Computed values

According to r²SCAN, Li2BrI (I-42d, #122) has a cell volume (16 atoms) of 460.4 Å³.

According to HSE, TiCrIr6 (P-6m2, #187) has a unit cell volume (8 atoms) of 109.3 Å³ and a volume per atom of 13.66 Å³.

According to r²SCAN, LiVTe2 (P63/mmc, #194) has a unit-cell volume of 173.4 Å³ and a number of atoms in the cell of 8.

At the MACE-MPA-0 (machine-learned potential) level, Zn3O4 (Fd-3m, #227) shows a cell volume (56 atoms) of 620.5 Å³.

At the GGA-PBEsol level, TiAl3-type NbGa3 shows a unit cell volume of 123.5 Å³ and a number of atoms in the cell of 8.

At the vdW-DF2 level, TiTaCu (P4/nmm, #129) shows a volume of the conventional unit cell (Z = 2) of 99.86 Å³.

At the AM05 level, Sc4Te5Se (C2, #5) shows a unit cell volume of 573.7 Å³ and a number of formula units Z of 2.

At the MACE-MPA-0 (machine-learned potential) level, GaP (R-3m, #166) shows a volume of the unit cell (hexagonal axes) of 247.8 Å³ and a number of atoms in the cell of 12.

According to r2SCAN+rVV10, C26H36Cd2N2Se6 (P-1) has a volume of the unit cell of 820.1 Å³, a number of atoms in the cell of 72 and a volume per atom of 11.39 Å³.

At the r²SCAN level, FeSi (Pm-3m) shows a volume of the conventional unit cell (Z = 1) of 20.28 Å³.

At the r2SCAN+rVV10 level, V2O5 (C2/m, #12) shows a volume of the conventional unit cell of 172.8 Å³ and a number of formula units Z of 2.

According to MACE-MPA-0+D3(BJ) (machine-learned potential), CsKRb2Mg4P4 (I4mm, #107) has a cell volume (24 atoms) of 610.0 Å³.